Compound, Space group, Theory, Result
Ba4PbC3, C2/m, r2SCAN, volume of the unit cell 523.5 Å³; number of formula units Z 2; volume per atom 32.72 Å³
CH3SeCl3, "C2/m, no. 12", r²SCAN+D4, unit cell volume 652.2 Å³; number of formula units Z 4; volume per atom 20.38 Å³
Cu5In3, "Pm, no. 6", r2SCAN, unit cell volume (8 atoms) 125.7 Å³
Sr2SbTe, "C2/m, no. 12", r2SCAN, volume of the unit cell 584.2 Å³; number of atoms in the cell 16
Sc2AlBi3, "P-6m2, no. 187", PBEsol, volume of the unit cell (6 atoms) 159.7 Å³
GaAl3P2As2, Pmm2, r2SCAN, cell volume V 173.1 Å³; number of formula units Z 1
EuAtBr, "Pnma, no. 62", r²SCAN+rVV10, cell volume V (Z = 4) 400.7 Å³
Ta2CoSi2, "C2/m, no. 12", PBEsol, unit cell volume (20 atoms) 275.8 Å³; volume per atom 13.79 Å³
tantalum(V) nitride, "Cmcm, no. 63", r2SCAN, unit cell volume 409.1 Å³; number of formula units Z 4
V2GaSi, P63/mmc, PET-OMAD-S (machine-learned potential), unit-cell volume (Z = 2) 117.3 Å³; volume per atom 14.66 Å³
SiAs2Se7, P1, r²SCAN+rVV10, volume of the conventional unit cell (Z = 1) 290.9 Å³; volume per atom 29.09 Å³
CsThPS, "Pnma, no. 62", r2SCAN, conventional cell volume 523.0 Å³; number of formula units Z 4; volume per atom 32.69 Å³
Nb6Ga3N2, "P6_3/mcm, no. 193", r2SCAN, unit cell volume (Z = 2) 330.9 Å³; volume per atom 15.04 Å³
CaCu2Zn3, "P6/mmm, no. 191", r2SCAN, volume of the conventional unit cell (Z = 1) 96.36 Å³; volume per atom 16.06 Å³
calcium hexafluoroplumbate, "R-3, no. 148", SevenNet-l3i5 (machine-learned potential), "unit cell volume (hexagonal axes, 24 atoms) 315.7 Å³; volume per atom 13.16 Å³"
Sc2OSe2, "I4/mmm, no. 139", r2SCAN, unit cell volume 225.2 Å³; number of atoms in the cell 10
ZrTaNb2N4, "R-3m, no. 166", PBEsol, unit cell volume (hexagonal axes) 259.2 Å³; number of formula units Z 3
Si2S3, R-3m, r²SCAN+rVV10, "volume of the conventional unit cell (hexagonal axes, Z = 3) 261.4 Å³"
Ni2C, "I4/mcm, no. 140", PBEsol, volume of the conventional unit cell 101.4 Å³; number of formula units Z 4; volume per atom 8.452 Å³
Ti2CO, P4/mmm, LAK, volume of the unit cell (4 atoms) 40.64 Å³
HfTaC, "R3m, no. 160", PBEsol, volume of the conventional unit cell (hexagonal axes) 132.4 Å³; number of formula units Z 3; volume per atom 14.71 Å³
LiPt3Cd2H, "P4/mmm, no. 123", r2SCAN, cell volume 97.72 Å³; number of formula units Z 1
SnPb5S3TeSe2, "Cm, no. 8", PET-OMat-S (machine-learned potential), cell volume V (24 atoms) 702.6 Å³
Sr2Ta2O7, Fd-3m, r²SCAN+rVV10, unit cell volume 1195 Å³; number of atoms in the cell 88; volume per atom 13.58 Å³